Al5Fe9Y6 (I4/mcm, tetragonal) by DFT-r2SCAN -> conventional cell volume (Z = 4) 1514 Å³
Cu5AuAg2 (Cmmm, orthorhombic) by PET-MAD-S 1.6 (machine-learned potential) -> unit-cell volume 220.7 Å³, number of formula units Z 2